| compound | space group | theory | remark | result |
|---|---|---|---|---|
| RbKMnAs2 (rubidium potassium manganese arsenide) | Cmcm | PBE | - | unit cell volume (20 atoms) 613.6 Å³; volume per atom 30.68 Å³ |
| TiTcO4 (titanium technetium oxide) | P2_1/c | r²SCAN+U | - | unit cell volume (12 atoms) 129.2 Å³; volume per atom 10.77 Å³ |
| intermetallic La2NiAg | P4/mmm | rSCAN | - | unit cell volume (Z = 1) 98.68 Å³ |
| CuHgAlSe3 (copper mercury aluminum selenide) | Cm | AM05 | - | unit cell volume (12 atoms) 291.5 Å³ |
| osmium monoboride | P6_3/mmc | r2SCAN | - | unit cell volume 41.56 Å³; number of formula units Z 2 |
| Th3Si(P2O7)4 | P1 | r2SCAN | - | unit cell volume 576.8 Å³; number of atoms in the cell 40 |
| SnPb3CGe3 | P3m1 | MS-B86bl | - | unit cell volume 223.6 Å³; number of atoms in the cell 8; volume per atom 27.95 Å³ |
| MgZn2O3 (magnesium zinc oxide) | Immm | r2SCAN | - | unit cell volume 126.5 Å³; number of formula units Z 2; volume per atom 10.54 Å³ |
| Sr2(SO4)2·H2O | P3_121 | r2SCAN | - | unit cell volume (45 atoms) 591.3 Å³; volume per atom 13.14 Å³ |
| CdAl2SO3 | R-3m | r2SCAN | - | unit cell volume (hexagonal axes, 42 atoms) 518.7 Å³ |
| TiRhSi (titanium rhodium silicide) | Pnma | PBEsol | - | unit cell volume 169.4 Å³; number of formula units Z 4 |
| NbPdGe | I4mm | r2SCAN | - | unit cell volume (Z = 2) 94.71 Å³ |
| Ti6InBi | P-6m2 | PBEsol | - | unit cell volume 142.0 Å³; number of formula units Z 1 |
| gallium(II) sulfide | R-3m | LDA | - | unit cell volume (hexagonal axes, Z = 6) 250.5 Å³; volume per atom 20.88 Å³ |
| intermetallic Pd2CuPb | Pmmn | r2SCAN | - | unit cell volume (8 atoms) 130.8 Å³ |
| PdCoB2 (palladium cobalt boride) | Pmn2_1 | PBEsol | - | unit cell volume (8 atoms) 71.57 Å³ |
| CsTlO2 (cesium thallium oxide) | Fdd2 | r2SCAN | - | unit cell volume (32 atoms) 690.2 Å³; volume per atom 21.57 Å³ |
| CdZn5Se3S3 | Pmm2 | HSE06 | - | unit cell volume (12 atoms) 268.7 Å³ |
| Pt2NiSi | Fmmm | r2SCAN | - | unit cell volume (Z = 8) 425.3 Å³; volume per atom 13.29 Å³ |
| intermetallic V2Zn5Pt | C222 | r2SCAN | - | unit cell volume 227.2 Å³; number of atoms in the cell 16 |
| TaV2MoO6 (tantalum vanadium molybdenum oxide) | R3 | r2SCAN | doubtful: the run may have ended in a false, metastable or unconverged electronic or spin state | unit cell volume (hexagonal axes) 317.2 Å³; number of atoms in the cell 30 |
| TlAgSnBr6 (thallium silver tin bromide) | P-31c | r²SCAN+rVV10 | - | unit cell volume (18 atoms) 600.1 Å³ |
| RbZnP (rubidium zinc phosphide) | P6_3/mmc | PET-OMat-S+D3(BJ) (machine-learned potential) | - | unit cell volume (6 atoms) 154.7 Å³ |
| K2Na6Ni5O10 | Cm | PBE+U | - | unit cell volume 658.7 Å³; number of atoms in the cell 46 |
| TiSn3C4 (titanium tin carbide) | P3m1 | r2SCAN | - | unit cell volume (Z = 1) 122.9 Å³ |
| intermetallic Ir4PtCu | Amm2 | PBEsol | - | unit cell volume (Z = 2) 166.8 Å³ |
| MgCd2S2Se | I-4m2 | LDA | - | unit cell volume (12 atoms) 291.0 Å³ |
| intermetallic ZrGa2 | Cmcm | HSE06 | - | unit cell volume (Z = 4) 220.3 Å³; volume per atom 18.36 Å³ |
| intermetallic Mg6AgZn | I4/mmm | mBEEF | - | unit cell volume 322.1 Å³; number of atoms in the cell 16 |
| PbHg10Ge4Te20 | I-4 | r2SCAN | - | unit cell volume 2390 Å³; number of atoms in the cell 70; volume per atom 34.15 Å³ |
| LaMg6Al2 | P4/mmm | SCAN | - | unit cell volume (Z = 1) 210.0 Å³; volume per atom 23.33 Å³ |
| intermetallic ScAuGaAl4 | P4/mmm | HSE06 | - | unit cell volume (Z = 1) 124.6 Å³ |